At the MACE-MPA-0 (machine-learned potential) level, YP5 (space group P21/m) shows a minimum optical phonon frequency ω_min at the Γ point (imaginary modes negative) of 88.77 cm-1.
At the DFT (r2SCAN) level, distorted-rutile NbO₂ (space group I4₁/a, tetragonal) shows a minimum optical phonon frequency ω_min at the Γ point (imaginary modes negative) of 72.13 cm-1.
At the DFT-LDA level, GaAl3P2Bi2 (space group R3m) (+1.5% biaxial strain in the (0001) plane) shows a minimum optical phonon frequency ω_min at the Γ point (imaginary modes negative) of 31.24 cm-1.
According to MACE-MPA-0 (machine-learned potential), Zr4In2BC (space group P-3m1) has a minimum optical phonon frequency ω_min at the Γ point (imaginary modes negative) of 55.25 cm-1.
At the HSE06+D3(BJ) level, W₂CSe₂ (space group R-3m, rhombohedral) shows a minimum optical phonon frequency ω_min at the Γ point (imaginary modes negative) of 112.9 cm-1.
According to DFT (r2SCAN), CdHgZn₂S₄ (space group Cm, monoclinic) (+1.5% strain along the [010] axis, no transverse cell relaxation) has a minimum optical phonon frequency ω_min at the Γ point (imaginary modes negative) of 28.23 cm-1, an average ε_∞ of 6.112 and a zero-frequency electronic refractive index (directional average) of 2.472.
According to GFN1-xTB (tight binding), Sn₃Ge₈Pb (space group P3m1, trigonal) has a minimum optical phonon frequency ω_min at the Γ point (imaginary modes negative) of 22.35 cm-1.
According to DFT-LDA, NaGaAs (space group C2/m) (-3% biaxial strain in the (001) plane) has a minimum optical phonon frequency ω_min at the Γ point (imaginary modes negative) of 73.32 cm-1.